## NaNiVF6 (P42nm)
PBE+U results
unit cell volume: 226.4 Å³
number of formula units Z: 2
volume per atom: 12.58 Å³